DFT results

[rVV10] C2F6S in P21/m: unit cell volume (18 atoms) = 244.2 Å³
[rVV10] CuOPU in P4/nmm, #129: unit cell volume = 119.9 Å³, number of atoms in the cell = 8
[r2SCAN+rVV10] Ag2AlInSe4 in P222_1, #17: unit cell volume = 414.6 Å³, number of formula units Z = 2
[PBE] GeLi4O6Si in Cm, #8: unit cell volume = 254.0 Å³, number of atoms in the cell = 24, volume per atom = 10.58 Å³